Simulation summary

Compound, Symmetry, Case, Method, Result
BiGaO3, Pcca, -, "HSE06, on the structure from r2SCANh, of the electrons alone, at long wavelengths", n_HSE06 2.118; HSE06 birefringence 0.113
CaHf2Ir3, #123, -, r²SCAN, main component V_zz of the EFG tensor at Ca -2.93 ×10²¹ V/m²; Ca quadrupolar asymmetry parameter η_Q 0.00; modulus of the calcium nuclear quadrupole coupling e²Qq/h 2.89 MHz; highest Ca NQR frequency 0.620 MHz; main component V_zz of the EFG tensor at Hf 0.54 ×10²¹ V/m²; Hf quadrupolar asymmetry parameter η_Q 0.00
Cs2HgNp3S8, #160, -, r2SCAN+rVV10, formation enthalpy -1.40 eV atom⁻¹
BaGdI4, #15, -, r2SCAN+rVV10, main component V_zz of the EFG tensor at Ba 5.03 ×10²¹ V/m²; Ba quadrupolar asymmetry parameter η_Q 0.61; modulus of the barium nuclear quadrupole coupling e²Qq/h 28.7 MHz; highest Ba NQR frequency 15.2 MHz; main component V_zz of the EFG tensor at Gd -16.0 ×10²¹ V/m²; Gd quadrupolar asymmetry parameter η_Q 0.10
inverse spinel NiGa2O4, #74, -, r2SCAN+U, site-averaged Ni spin moment (incl. induced contributions) 2 μB
Pd5Au2Bi, I4/mmm, -, r²SCAN, absorptive part of the interband relative permittivity at 0.5 eV 64; absorptive part of the interband relative permittivity at 0.75 eV 52; absorptive part of the interband relative permittivity at 1 eV 52; absorptive part of the interband relative permittivity at 1.25 eV 44; absorptive part of the interband relative permittivity at 1.5 eV 35; absorptive part of the interband relative permittivity at 2 eV 23
Mn3Ta2O8, #88, -, r2SCAN+U, θ_CW -85 K
Gd3ZnO, #221, -, r²SCAN, Drude plasma frequency 2.70 eV; rms Fermi velocity ⟨v_F²⟩^(1/2) 3.47 ×10⁵ m/s; figure of merit ρ_0λ 25.1 ×10⁻¹⁶ Ω m²
CsPd2Bi2, C2/m, "neutral Pd vacancy, Pd-rich", r2SCAN+rVV10, unrelaxed defect formation energy 1.08 eV; net magnetic moment change Δμ 0.0 μB
NiNb4Se8, #194, -, r²SCAN, formation enthalpy -0.95 eV atom⁻¹
CsRbK2I4, P2/m, -, r2SCAN+rVV10, modulus of the rubidium nuclear quadrupole coupling e²Qq/h 3.52 MHz; highest Rb NQR frequency 1.81 MHz
CaAgTeF, #129, -, PBEsol, lowest optical phonon frequency at Γ (imaginary shown as negative) 55.80 1/cm
CoI2, #164, -, r2SCAN+U+rVV10, E_exf per unit area 14.2 meV/Å^2; energy of exfoliation 67 meV per atom; depth of the monolayer valence band maximum below the vacuum level 6.21 eV
NaSi6, #63, -, r²SCAN, elastic modulus c11 104 GPa; elastic modulus c12 76.9 GPa; elastic modulus c13 70.7 GPa; elastic modulus c22 162 GPa; elastic modulus c23 25.9 GPa; elastic modulus c33 129 GPa
HfZr2Sb3, #63, -, r²SCAN, site-averaged Hf spin moment (incl. induced contributions) 0.08 μB; site-averaged Zr spin moment (incl. induced contributions) 0.07 μB
C3H4N4, #2, -, r2SCAN+rVV10 shifted to the HSE06 gap, optical absorption edge at 1 μm⁻¹ (direct transitions only) 3.62 eV; calculated absorption onset relative to the band gap 0.09 eV; optical absorption edge at 10 μm⁻¹ (direct transitions only) 3.90 eV; α_dir(589 nm) 0.00 per μm; ideal solar conversion efficiency of a 0.5 micron thick PV cell without phonon-assisted absorption 0.8 %